- LaNb2Al4 (No. 139): r²SCAN resistivity times mean free path along worst axis 16.2 ×10⁻¹⁶ Ω m²
- ZrTi4 (I4/m): r²SCAN resistivity times mean free path along worst axis 14.8 ×10⁻¹⁶ Ω m²
- ZrNbGe (I4/mmm): r²SCAN resistivity times mean free path along worst axis 20.1 ×10⁻¹⁶ Ω m²
- LaCuP (P-6m2): r²SCAN resistivity times mean free path along worst axis 23.9 ×10⁻¹⁶ Ω m², spin polarisation of current 30 %
- Ti2RhGe2 (No. 12): r²SCAN resistivity times mean free path along worst axis 20.2 ×10⁻¹⁶ Ω m²
- HfTi2Sn (P4/mmm): r²SCAN resistivity times mean free path along worst axis 18.9 ×10⁻¹⁶ Ω m²
- Y5In (No. 123): r²SCAN resistivity times mean free path along worst axis 130 ×10⁻¹⁶ Ω m²
- Pd6In2Te (No. 189): r²SCAN resistivity times mean free path along worst axis 23.2 ×10⁻¹⁶ Ω m²